Simulation summary

Formula & Space group & System & Method & Remark & Result \\
\hline
orthorhombic Y8C2BiAs3 & Amm2, No. 38 & fixed Y8C2BiSb3 cell & PBEsol & - & density of states within about 0.4 eV of the Fermi level 0.725 states/eV per atom \\
Sr2Ca6Ir & Fm-3m & Pd substituting for Ir, 1 in 4 & HSE06 & - & density of states within about 0.4 eV of the Fermi level 0.769 states/eV per atom \\
orthorhombic NaSiGe5 & Cmc2_1, No. 36 & - & PBEsol & - & density of states within about 0.4 eV of the Fermi level 0.261 states/eV per atom; highest zone-centre vibration of the computed cell 362.9 cm⁻¹ \\
tetragonal Hf2Ge & I4/mcm, No. 140 & - & r2SCAN & doubtful & density of states within about 0.4 eV of the Fermi level 0.373 states/eV per atom \\
cubic Y4O & Pm-3m, No. 221 & Hf-for-Y substitution (Hf_Y) (12-fold site), 1-in-32 replacement & r²SCAN+SOC & - & density of states within about 0.4 eV of the Fermi level 1.167 states/eV per atom \\
Zr3Ti2Pt3 & P63/mcm & - & v2-sregTM & - & density of states within about 0.4 eV of the Fermi level 1.021 states/eV per atom \\
monoclinic Zr3Hf4N8 & C2/m, No. 12 & - & HSE06 & - & density of states within about 0.4 eV of the Fermi level 0.168 states/eV per atom \\
Fe3Pd2Pt4Ni3 & P2/m & - & r2SCAN & - & density of states within about 0.4 eV of the Fermi level 0.669 states/eV per atom; spin polarisation near the Fermi level -57.45 %; largest spin moment on one atom 3.414 μB \\
hexagonal AlRuMo6C4 & P-6m2, No. 187 & fixed Ti6RuAlC4 cell & rev-vdW-DF2 & - & density of states within about 0.4 eV of the Fermi level 0.677 states/eV per atom \\
tetragonal Zn4Au5Ge & P4/mmm, No. 123 & neutral Au vacancy defect (v_Au) (site 1 of 3), 40 atoms per supercell & vdW-DF2 & - & density of states within about 0.4 eV of the Fermi level 0.269 states/eV per atom \\
cubic NbSi & P2_13, No. 198 & - & vdW-DF3-opt2 & - & density of states within about 0.4 eV of the Fermi level 0.518 states/eV per atom \\
rhombohedral V2ZnCa3O8 & R-3m, No. 166 & - & r2SCAN & - & density of states within about 0.4 eV of the Fermi level 0.351 states/eV per atom; spin polarisation near the Fermi level 99.96 %; largest spin moment on one atom 0.825 μB \\
hexagonal TaTi6SiC4 & P-6m2, No. 187 & - & r²SCAN+rVV10+SOC & - & density of states within about 0.4 eV of the Fermi level 0.438 states/eV per atom \\
rhombohedral Nb6C3N & R3, No. 146 & - & r2SCAN & - & density of states within about 0.4 eV of the Fermi level 0.424 states/eV per atom \\
tetragonal Al2Ca4N & I4_1/amd, No. 141 & - & OFR2 & - & density of states within about 0.4 eV of the Fermi level 0.361 states/eV per atom \\
Yb4Rh7Sb6 & Im-3m & - & optB86b-vdW & - & density of states within about 0.4 eV of the Fermi level 0.400 states/eV per atom \\